DFT results

[r2SCAN meta-GGA] Al1 Au3 Mg1 (Pmmm): formation enthalpy = -0.4 eV/atom
[PET-OMat-S (machine-learned potential)] As1 Ca4 Sn1 (P4/mmm): softest optical mode frequency at q = 0 (negative if unstable) = 87.22 cm-1
[DFT-LDA] Hf2 Ir1 Rh1 (Cmcm): formation enthalpy = -0.9 eV/atom
[r2SCAN meta-GGA] Na3Y(CO3)3 (Ama2) (remark: signs depend on the cell's orientation): electrooptic constant r33 = -3.28 pm/V, electrooptic constant r13 = 0.56 pm/V, electrooptic constant r51 = 0.54 pm/V, electrooptic constant r42 = -0.36 pm/V, electrooptic constant r23 = -0.34 pm/V
[r2SCAN meta-GGA] spinel HgIn₂S₄: mass per unit volume = 5.67 g/cc, formation energy ΔEcp relative to the most competing phases = -27 meV per atom, energy of cohesion = 3.07 eV/atom; vs experimental value: density 5.79 g/cm³ (spinel)
[r2SCAN meta-GGA] CrP₂ deposited on AlGaN₂(0001): interface energy per unit area = 1.81 J m-2
[PET-OMAD-S (machine-learned potential)] Al1 K1 S1 Se1 (P-1), P-1 configuration, 43% heteroatomic pairs: bulk modulus B0 = 17 GPa
[r²SCAN+rVV10] C19H13N (C2/c): C–H nearest-neighbor distance = 1.08 Å, C–N nearest-neighbor distance = 1.34 Å, shortest C–C distance = 1.37 Å
[r²SCAN+rVV10] Rb2 Te1 (P6₃/mmc): Pugh's ratio B/G = 2.02, longitudinal sound velocity vL = 2.59 km s⁻¹, S-wave velocity VS = 1.41 km s⁻¹, mean sound velocity vm = 1.58 km s⁻¹, characteristic Debye temperature Θ = 136 K, κL,min = 0.25 W/(m K)
[r2SCAN meta-GGA] C3 La3 Ru1 (Cmcm): plasma frequency = 1.96 eV, rms band velocity at the Fermi level = 2.23 ×10⁵ m/s, interconnect figure of merit ρλ = 30.7 ×10⁻¹⁶ Ω m², minimum unscreened plasma frequency = 1.36 eV, largest principal value of ωp = 2.45 eV, product of resistivity and electron mean free path along the most favourable axis = 20.7 ×10⁻¹⁶ Ω m²
[r2SCAN meta-GGA] O3 Pb1 Sn1 (P4/mbm): median energy of optical transitions = 6.823 eV
[r²SCAN+rVV10] kermesite (Sb2OS2) (P-1), at 300 K: cubic-to-harmonic force ratio in percent at classical thermal displacements = 16, percentage of the inverse lifetime of heat-carrying phonons due to four-phonon collisions = 12, percentage of lattice thermal conductivity from wave-like tunnelling = 11